Computed values

compound & space group & case & theory & remark & result \\
\hline
tetragonal intermetallic Ta$_2$MnNi$_9$ & P4/mmm & - & DFT (r2SCAN) & - & volume dependence of the magnetic moment, ∂ln m/∂ln V 0.25; bulk modulus −V(∂P/∂V) 219 GPa \\
bilayer with MoSeS on top of PdSe$_2$ & - & - & HSE06 with r2SCAN's spin-orbit shift & - & calculated energy gap of PdSe$_2$ 2.25 eV; calculated energy gap of MoSeS 1.94 eV \\
triclinic BBaO$_3$ & P1 & - & r2SCAN+D3(BJ) & - & mean high-frequency relative permittivity 2.791; directionally averaged long-wavelength refractive index 1.671 \\
CaNpO4 & C2/m & - & r2SCAN shifted to the HSE06 gap & - & long-wavelength refractive index 2.29; optical dielectric constant 5.23; refractive index at 589 nm 2.43; birefringence Δn at long wavelengths 0.432; birefringence Δn at 589 nm 0.589; absorption threshold for vertical transitions at α = 1 μm⁻¹ 2.68 eV \\
monoclinic BiSb$_3$Se$_4$Te$_2$ & Cm & - & PET-OMAD-S+D3(BJ) (machine-learned potential) & - & cell volume per atom 26.8 Å³ per atom \\
orthorhombic Ba$_2$F$_2$GeS$_3$ & Pnma & - & DFT (r2SCAN) & without LO-TO splitting & highest-frequency Γ mode without LO–TO splitting 466 cm^-1 \\
Pb4Al6O13 & I-43m & - & DFT (r2SCAN) & - & incompressibility 95 GPa \\
cubic calcium rhodium oxide (CaRh$_2$O$_4$) & Fd-3m & for T = 600 K & DFT (r2SCAN) & - & median free path of the heat carriers 33 nm; median v$_g$ (heat carriers) 3.1 km/s; median τ$_{ph}$ (heat carriers) 9.1 ps \\
cubic Co$_2$MnSi(110)/hexagonal Si$_3$N$_4$(10-10) junction & - & - & r2SCAN+rVV10 & - & minimum atom–atom distance between film and substrate 2.06 Å; interface dipole potential -0.69 eV \\
monoclinic hafnium tin sulfide (HfSnS$_4$) & P2/m & - & r2SCAN+rVV10 & - & elastic stiffness constant C$_{44}$ 9.5 GPa; elastic stiffness constant C$_{55}$ 8.8 GPa; elastic stiffness constant C$_{66}$ 42.5 GPa; elastic stiffness constant C$_{15}$ -2.1 GPa; elastic stiffness constant C$_{25}$ 2.2 GPa; elastic stiffness constant C$_{35}$ -0.3 GPa \\
trigonal intermetallic Mo$_2$Ru$_3$Ni & P3m1 & - & DFT (LDA) & - & mean density of states in a window of roughly ±0.2 eV centred on E$_F$ 1.066 states/eV per atom \\
monoclinic intermetallic Cu$_2$Au$_8$In & C2/m & - & DFT (r2SCAN) & - & ε$_1$ at 633 nm -11; dielectric loss factor ε″ at 633 nm wavelength 5.9 \\
monoclinic Cs$_2$NiP$_2$S$_6$ & P2$_1$/c & - & DFT (LDA) & doubtful & calculated widest band gap in the vicinity of the Fermi level 1.206 eV \\
rhombohedral scandium zirconium nitride (Sc$_8$ZrN$_6$) & R-3 & - & hybrid DFT (HSE06) & - & calculated band gap E$_g$ 0.00 eV \\
tetragonal intermetallic SrRuGa & P4/nmm & - & DFT (r2SCAN) & - & electric field gradient V$_{zz}$ at Sr 0.26 ×10²¹ V/m²; η$_Q$(Sr) 0.00; modulus of the strontium nuclear quadrupole coupling e²Qq/h 1.88 MHz; highest nuclear quadrupole resonance frequency of strontium 0.314 MHz; electric field gradient V$_{zz}$ at Ru 8.71 ×10²¹ V/m²; η$_Q$(Ru) 0.00 \\
IrGa & Pnma & - & DFT-PBEsol & - & mean density of states in a window of roughly ±0.2 eV centred on E$_F$ 0.478 states/eV per atom \\